DFT results

At the DFT-HSE06 level, triclinic NaO9P3Sr (P-1) shows a calculated lowest direct bandgap of 7.53 eV and a calculated Eg (with SOC) of 7.50 eV.
At the DFT-HSE06 level, orthorhombic Cl3La3N2 (Cmcm) shows a calculated lowest direct bandgap of 2.73 eV and a calculated Eg (with SOC) of 2.25 eV.
At the DFT-HSE06 level, monoclinic AcBrO8Re2 (C2/m) shows a calculated lowest direct bandgap of 3.89 eV, a calculated Eg (with SOC) of 3.64 eV and a calculated minimum vertical band gap in the presence of SOC of 3.68 eV.
According to DFT-HSE06, AgMg2AlSe4 (I-42m) has a calculated lowest direct bandgap of 2.91 eV.